{"formula": "monoclinic Fe2Ni3Pt", "sg": "C2/m, No. 12", "xc": "r²SCAN", "states at the Fermi level per eV per atom of its element (Fe 3d)": 0.51, "states at the Fermi level per eV per atom of its element (Ni 3d)": 0.79, "states at the Fermi level per eV per atom of its element (Pt 5d)": 0.25}
{"formula": "La2RhAg", "sg": "R3m", "xc": "r²SCAN", "states at the Fermi level per eV per atom of its element (La 5d)": 0.62, "states at the Fermi level per eV per atom of its element (La 4f)": 0.055, "states at the Fermi level per eV per atom of its element (Rh 4d)": 0.090, "states at the Fermi level per eV per atom of its element (Ag 4d)": 0.017}